{"formula": "Al2Ni4TiSc", "sg": "P-6m2, no. 187", "xc": "TM", "unit-cell volume (8 atoms) [Å³]": 108.8}